Crystal  Symmetry  System  Functional  Remark  Result
Ir2HgGa  Fm-3m  -  HSE  -  computed bandgap energy 0.00 eV
fluorite CaF2  -  F interstitial adjacent to a Na-on-Ca substitution  PBE0  the host may rearrange around F_i(+1)  pairing energy for Na_Ca^0 + F_i^+ → (Na_Ca-F_i)^+ (positive = bound) 0.52 eV